Computed values

Q: What does PET-MAD, harmonic, on a structure that the potential relaxed and DFT didn't give for TlAg3O3 (P2/c)?
A: The edge ratio ν_high/ν_low of the lowest-lying vibrational band gap predicted by an ML potential (1 for a gapless spectrum) is 1.12, the E_ZP (ML potential) is 39.5 meV atom⁻¹ and the vibrational entropy at 298 K by a learned potential is 240.1 J/(mol K).